DFT results

crystal, symmetry, functional, result
trigonal TaSnSTe3, P3m1, rVV10, conventional cell volume 171.0 Å³; number of atoms in the cell 6
orthorhombic SnCa2O4, Pbam, r2SCAN+D3(BJ)-ATM, unit cell volume 180.7 Å³; number of atoms in the cell 14; volume per atom 12.91 Å³
rhombohedral Zn2Hg2SSe3, R3m, MACE-MPA-0 (machine-learned potential), unit-cell volume (hexagonal axes) 628.5 Å³; number of formula units Z 3
hexagonal GaCu2Y3Mg3, P-62m, DFT-r2SCAN, volume of the conventional unit cell (9 atoms) 196.9 Å³
orthorhombic HgAuTeI, Pmma, PET-OMAD-S (machine-learned potential), conventional cell volume 515.6 Å³; number of atoms in the cell 16
YOBr, R-3m, r2SCAN+D3(BJ), unit cell volume (hexagonal axes) 375.2 Å³; number of atoms in the cell 18
L10 AlTi, -, DFT-PBE, volume of the conventional unit cell 32.45 Å³; number of formula units Z 1
monoclinic Bi4CaO9, P2/c, DFT-r2SCAN, unit cell volume 411.9 Å³; number of atoms in the cell 28
monoclinic Al2In6Sb3P3As2, Cm, DFT-PBEsol, volume of the unit cell 896.0 Å³; number of formula units Z 2
monoclinic Ir4BiS8, C2/m, DFT-r2SCAN, volume of the unit cell 474.2 Å³; number of formula units Z 2
orthorhombic InAlSc2N4, Pmm2, DFT (LDA), volume of the conventional unit cell 85.32 Å³; number of formula units Z 1
hexagonal BTe, P6_3/mmc, HSE06+D3, cell volume (Z = 4) 156.0 Å³; volume per atom 19.50 Å³
tetragonal Pa4MgO10, I4/m, DFT-r2SCAN, cell volume 386.4 Å³; number of atoms in the cell 30; volume per atom 12.88 Å³
tetragonal PdNb2, I4/mmm, DFT-r2SCAN, unit cell volume (6 atoms) 103.3 Å³
hexagonal NiMn3Hf2, P6_3/mmc, DFT-PBE, cell volume V 166.6 Å³; number of atoms in the cell 12
rhombohedral Mg3Tm2S5, R-3m, DFT-PBE, conventional cell volume (hexagonal axes) 564.0 Å³; number of atoms in the cell 30